Task: estimate the r²SCAN result for CaIn<sub>2</sub>As<sub>2</sub>O<sub>7</sub> (R32).
Answer: ΔE<sub>hull</sub> 154 meV atom⁻¹, E<sub>coh</sub> 4.46 eV per atom and ρ<sub>calc</sub> 4.20 g/cc

Task: estimate the r²SCAN result for a (0001) slab of lithium strontium orthosilicate (P3<sub>1</sub>21).
Answer: surface energy per unit area 1.19 J/m^2